{"formula": "VTeS", "sg": "C2/m, no. 12", "xc": "r²SCAN+rVV10", "total DOS at the Fermi energy calculated with SOC [per eV per atom]": 0.40}
{"formula": "Mo₂Nb₃N₅", "sg": "P6̄m2, no. 187", "xc": "HSE06", "remark": "doubtful: it includes the strain energy of another functional's geometry", "formation energy per atom [eV/atom]": -0.85}
{"formula": "ScMgZr₂", "sg": "P4/mmm, no. 123", "xc": "r2SCAN", "formation energy per atom [eV/atom]": 0.06}
{"formula": "trigonal SrMg₂N₂(0001) with an orthorhombic silicon disulfide (100) overlayer", "xc": "r²SCAN+rVV10", "work of separation [J/m^2]": 0.20, "closest atomic contact across the interface [Å]": 2.74, "dipole potential step across the interface [eV]": 0.04}
{"formula": "Na₂Sr₁₀Zn₁₂O₂₂(O₂)", "sg": "P1, no. 1", "case": "(101̄) face", "xc": "r2SCAN", "surface energy γ [J/m^2]": 0.84}
{"formula": "GaAlO₃(0001)", "sg": "R32, no. 155", "case": "outermost layer Al, subsurface 3 O, from the bulk band edges", "xc": "r2SCAN", "surface ionization potential (IP) [eV]": 6.65}
{"formula": "Mg₂CoSn", "sg": "P6₃/mmc, no. 194", "xc": "BLYP", "remark": "doubtful: it includes the strain energy of another functional's geometry", "formation energy per atom [eV/atom]": -0.08}
{"formula": "Lu₃GeSi₄", "sg": "Imma, no. 74", "xc": "r2SCAN", "D_calc [g cm⁻³]": 7.87, "atomisation energy per atom [eV/atom]": 5.08, "total density of states (TDOS) at EF [per eV per atom]": 0.271}
{"formula": "a-Ti₀.₃₃₃₃O₀.₆₆₆₇", "case": "Cd-for-Ti substitution (Cd_{Ti}), mean of the individual site values", "xc": "HSE06", "remark": "this method failed its lab check; a learned potential made the glass", "E(0/2−) - E_VBM [eV]": 1.89, "E_CBM - E(0/2−) [eV]": 2.35}
{"formula": "Ti4Pd", "sg": "I4/mmm", "xc": "r2SCAN", "electronic DOS at the Fermi energy [per eV per atom]": 0.87}
{"formula": "RbLiCrO4", "sg": "P31c", "case": "holes", "xc": "r²SCAN+SOC", "Seebeck coefficient α for a doping density of 1e+18/cm³ at 900 K [μV K⁻¹]": 852, "Seebeck coefficient α for a doping density of 1e+19/cm³ at 900 K [μV K⁻¹]": 654, "Seebeck coefficient α for a doping density of 1e+20/cm³ at 900 K [μV K⁻¹]": 455, "Seebeck coefficient α for a doping density of 1e+21/cm³ at 900 K [μV K⁻¹]": 256}
{"formula": "Rb₂HgPtBr₆", "sg": "Fm3̄m, no. 225", "xc": "r²SCAN+rVV10", "occupation n_4p per Br atom": 5.5, "occupied Br 4p band centre relative to EF [eV]": -3.37}
{"formula": "YRuGa₅", "sg": "P4/mmm, no. 123", "case": "neutral Ru-on-Y antisite defect (Ru_{Y}), 28-atom cell, chemical potentials of the pure elements", "xc": "MACE-MPA-0 (machine-learned potential)", "energy of formation [eV]": 3.63}
{"formula": "TlCu₄F₇", "sg": "Immm, no. 71", "xc": "r²SCAN+U", "average partial charge on thallium by Bader partitioning [e]": 0.91, "average partial charge on copper by Bader partitioning [e]": 1.11, "average partial charge on fluorine by Bader partitioning [e]": -0.76}
{"formula": "ordered Ba₀.₅Sr₀.₂₅Ca₀.₂₅Te", "sg": "P2/m, no. 10", "xc": "r²SCAN+rVV10", "conduction-band density-of-states effective mass [m₀]": 0.68, "conduction-band effective DOS at 300 K [per cm³]": 1.4e+19, "energy of the next conduction band above the lowest one [eV]": 0.03, "effective mass (holes) [m₀]": 0.66, "density-of-states mass md* for holes [m₀]": 0.76, "effective density of states in the valence band at 300 K [per cm³]": 1.7e+19}
{"formula": "Ba₄AgAs", "sg": "P2/m, no. 10", "xc": "vdW-DF2", "frequency of the lowest Γ-point optical mode (negative values denote imaginary frequencies) [1/cm]": 11.11}
{"formula": "SrRuF₆", "sg": "C2, no. 5", "xc": "r2SCAN", "ω_max [1/cm]": 669, "highest zone-centre LO frequency [1/cm]": 669, "phonon band centre [1/cm]": 271, "first-moment Debye temperature [K]": 519, "width of the widest forbidden frequency range between phonon bands [1/cm]": 151, "vibrational zero-point energy [meV per atom]": 50.3}
{"formula": "Pb₀.₈₇₅Ni₀.₁₂₅S", "sg": "Fm3̄m, no. 225", "case": "chemically disordered alloy", "xc": "r²SCAN+rVV10", "formation energy per atom [eV/atom]": -0.58}
{"formula": "Hg₂GeO₄", "sg": "Fddd, no. 70", "xc": "r2SCAN", "ε_inf": 4.60, "ionic contribution to the dielectric constant": 6.03, "refractive index (RI)": 2.14, "birefringence Δn": 0.253, "R (below Eg)": 0.132, "electronic polarizability [Å³ per formula unit]": 13.5}
{"formula": "Na₂ZnSnS₄", "sg": "I4̄2m, no. 121", "xc": "PET-OMat-S (machine-learned potential)", "bulk elastic modulus [GPa]": 36}
{"formula": "BaSr4In", "sg": "P4/mmm", "xc": "r2SCAN", "net magnetic moment μ [Bohr magnetons per atom]": 0.00}
{"formula": "Co₆Ga₁₉", "sg": "C2/m, no. 12", "xc": "r2SCAN", "volume [Å3/atom]": 14.4}
{"formula": "Hf2Rh4NiPd", "sg": "Cmmm", "xc": "r2SCAN", "electronic density of states near the Fermi level (within about 0.2 eV) [states/eV per atom]": 0.892}
{"formula": "TiP₂S₆", "sg": "Fdd2, no. 43", "xc": "r2SCAN", "conduction-band density-of-states effective mass [m₀]": 6.5, "conduction-band effective DOS at 300 K [per cm³]": 4.1e+20, "energy of the next conduction band above the lowest one [eV]": 0.00, "effective mass (holes) [m₀]": 2.0, "density-of-states mass md* for holes [m₀]": 4.8, "effective density of states in the valence band at 300 K [per cm³]": 2.6e+20}